Calculated properties

Ti<sub>0.375</sub>Zr<sub>0.625</sub>O<sub>2</sub> in No. 14, chemically disordered alloy / hybrid DFT (HSE06) / theoretical energy gap 4.36 eV
Na<sub>6</sub>Hg<sub>3</sub>F<sub>14</sub> in No. 143 / DFT (r2SCAN) / theoretical energy gap 0.75 eV